Computed values

monoclinic IrBa4I2Br (P2/m) / r2SCAN+rVV10 / distance between the nearest barium and iridium atoms: 2.90 Å / distance between the nearest barium and bromine atoms: 3.31 Å / distance between the nearest barium and iodine atoms: 3.49 Å
monoclinic ordered Hg0.5Zn0.5S (Cm), iron on the zinc site, 2a site at (0.49, 0, 0.48) / HSE06 / transition level ε(+/0) measured from the VBM: 0.48 eV / transition level ε(+/0) measured down from the CBM: 1.04 eV
rock-salt MgS (Fm-3m), Sc on Mg's site, in the growth that favours it most / r2SCAN with HSE06 band edges (remark: further charges may be stable) / formation energy with the Fermi level at midgap: -0.61 eV
LaMoN3 (C2/c), electrons / r2SCAN + spin-orbit coupling / thermoelectric power (TEP) at 600 K with doping of 1e+18 per cubic centimetre: -757 uV/K / thermoelectric power (TEP) at 600 K with doping of 1e+19 per cubic centimetre: -559 uV/K / thermoelectric power (TEP) at 600 K with doping of 1e+20 per cubic centimetre: -360 uV/K / thermoelectric power (TEP) at 600 K with doping of 1e+21 per cubic centimetre: -164 uV/K
cubic TaInSr2O6 (Fm-3m), n-type carriers / r2SCAN + spin-orbit coupling / maximum PF/τ at 300 K: 16 ×10¹⁰ W/(m K² s) / maximum PF/τ at 600 K: 32 ×10¹⁰ W/(m K² s) / maximum PF/τ at 900 K: 37 ×10¹⁰ W/(m K² s)
orthorhombic ordered Sc0.875Al0.125N (Imm2), pressure: 8 GPa / r2SCAN / average volume per atom: 13 Å³ per atom
hexagonal Mn3Hf2Ge (P6_3/mmc) / SevenNet-0 (machine-learned potential) (remark: doubtful: the cell is unstable against strain in DFT) / C44: 47.06 GPa / ν (Hill average): 0.344 / polycrystalline longitudinal elastic wave velocity v_l: 4.339 km s⁻¹ / polycrystalline shear wave velocity: 2.114 km s⁻¹ / Debye temperature Θ_D from the average sound velocity: 287.8 K
monoclinic BiPd6Ba2Te (C2/m) / r2SCAN+rVV10 / EFG V_zz (Ba): 3.65 ×10²¹ V/m² / EFG asymmetry parameter η at the Ba site: 0.66 / magnitude of the Ba quadrupole coupling constant: 20.8 MHz / position of the highest-frequency peak in the barium NQR spectrum: 11.1 MHz / EFG V_zz (Bi): 16.4 ×10²¹ V/m² / EFG asymmetry parameter η at the Bi site: 0.14
BaAu2Al2 (I4/mmm) / r2SCAN / intraband plasma frequency: 5.36 eV / v_F,rms: 6.66 ×10⁵ m/s / ρλ: 12.6 ×10⁻¹⁶ Ω m² / plasma frequency along the direction where it is lowest: 4.60 eV / largest intraband plasma frequency: 5.71 eV / resistivity × MFP along the best axis: 10.8 ×10⁻¹⁶ Ω m²
hexagonal PdMnAs (P-62m) / r2SCAN + spin-orbit coupling / magnetocrystalline anisotropy coefficient: -0.14 MJ/m³ / magnetocrystalline energy: -0.041 meV per magnetic atom / spin magnetisation: 0.98 T
langasite-type Ba3Zn3TeO14P2, n-type carriers / HSE06 + spin-orbit coupling / thermoelectric power (TEP) at 900 K with doping of 1e+18 per cubic centimetre: -550 uV/K / thermoelectric power (TEP) at 900 K with doping of 1e+19 per cubic centimetre: -353 uV/K / thermoelectric power (TEP) at 900 K with doping of 1e+20 per cubic centimetre: -169 uV/K
tetragonal NbTi15O32 (P-4m2) / r2SCAN+U (remark: metallic, and in good metals electrons carry most of the heat) / bulk/shear modulus ratio: 3.15 / longitudinal acoustic velocity: 8.38 km s⁻¹ / shear sound velocity: 3.96 km s⁻¹ / v_m: 4.45 km s⁻¹ / Debye temperature (Θ_D): 586 K / theoretical minimum κ_L: 1.8 W/m-K
orthorhombic BiMg5 (Cmmm) / r2SCAN / intraband plasma frequency: 6.68 eV / v_F,rms: 10.1 ×10⁵ m/s / ρλ: 11.5 ×10⁻¹⁶ Ω m² / plasma frequency along the direction where it is lowest: 6.65 eV / largest intraband plasma frequency: 6.74 eV / resistivity × MFP along the best axis: 11.4 ×10⁻¹⁶ Ω m²
TiSnO4 (I-4m2) / r2SCAN / distance between the nearest titanium and oxygen atoms: 1.97 Å / distance between the nearest tin and oxygen atoms: 2.01 Å
BaSrRhIn (R3m) / r2SCAN+rVV10 / exfoliation energy normalised by in-plane area: 33.2 meV Å⁻² / exfoliation energy per atom: 152 meV/atom / interlayer binding energy for an energetically more favourable stacking: 33.5 meV Å⁻² / density of states D(E_F) of the free-standing layer: 0.85 per eV per atom / vacuum potential jump across the isolated layer: 0.02 eV
NiCuBi2 (P-3m1) / r2SCAN / imaginary part of the interband dielectric function at 3 eV: 13 / imaginary part of the interband dielectric function at 5 eV: 6.2